Q: What does rVV10 give for the zinc bismuth iodide ZnBiI (Cmcm) (-1.6% uniaxial strain along [001]) (remark: without LO-TO splitting)?
A: The top optical phonon is 174 cm-1.